Cu2AlSb (Pmn21) was studied in MACE-MPA-0 (machine-learned potential), where its volume of the conventional unit cell equals 136.9 Å³ and its number of formula units Z equals 2.
Within rVV10, Sn3Cl2Br4 (P-3m1) is found to have a cell volume (9 atoms) of 295.1 Å³ and a volume per atom of 32.78 Å³.
Within PBE, 10H-SiC (P3m1) is found to have a cell volume V (20 atoms) of 209.3 Å³ and a volume per atom of 10.47 Å³.
KNO3 phase IV (Pnma) was studied in MACE-MPA-0 (machine-learned potential) (remark: doubtful: it relaxed to a cell whose proportions differ from the given one's by over 8%), where its volume of the conventional unit cell equals 339.7 Å³ and its number of formula units Z equals 4.
Within SevenNet-0+D3(BJ) (machine-learned potential), CAsF5N2OSe2 (P21/c) is found to have a volume of the unit cell of 700.6 Å³, a number of formula units Z of 4 and a volume per atom of 14.60 Å³.
HfRhSi2 (Pmn21) was studied in r2SCAN, where its cell volume V (8 atoms) equals 119.5 Å³.
B1 rubidium fluoride was studied in optB86b-vdW, where its unit cell volume (Z = 4) equals 177.9 Å³.
Within r2SCAN, niobium dioxide fluoride (P-6m2) is found to have a unit-cell volume of 196.1 Å³ and a number of atoms in the cell of 12.
Within vdW-DF3-opt1, calcium magnesium silicide (P4/nmm) is found to have a unit cell volume (6 atoms) of 136.4 Å³.
Mn2Fe4Ge2C (Fmmm) was studied in r2SCAN, where its unit cell volume (36 atoms) equals 435.2 Å³.
Within r2SCAN, Cu3Ga4AlO12 (R3) is found to have a unit cell volume (hexagonal axes) of 567.0 Å³ and a number of atoms in the cell of 60.
Within r2SCAN, WMoRu (P4/nmm) is found to have a cell volume (6 atoms) of 92.08 Å³ and a volume per atom of 15.35 Å³.
PdPt2Ga6 (P-3m1) was studied in r2SCAN, where its volume of the conventional unit cell (Z = 1) equals 156.2 Å³.
Within MEAM (force field), hcp metallic rhodium is found to have a unit cell volume of 27.46 Å³ and a number of atoms in the cell of 2.
Within r2SCAN, antifluorite diberyllium carbide is found to have a conventional cell volume of 81.07 Å³ and a number of atoms in the cell of 12.
SrCaSi (Pnma) was studied in r2SCAN+U, where its cell volume V equals 363.5 Å³ and its number of formula units Z equals 4.